DFT results

* tetragonal La3Ru2Ag (space group P4/mmm): DFT (r2SCAN) shear elastic modulus 17.2 GPa, Young's modulus 47.8 GPa, Poisson's ratio ν 0.39, calculated density 8.33 g/cm³, bulk modulus (K) 72.3 GPa, universal anisotropic index 2.6
* hexagonal Zn2GaAl3 (space group P63/mmc): DFT (r2SCAN) shear elastic modulus 33.6 GPa, Young's modulus 89.0 GPa, Poisson's ratio ν 0.33, calculated density 4.99 g/cm³, bulk modulus (K) 84.9 GPa, universal anisotropic index 0.42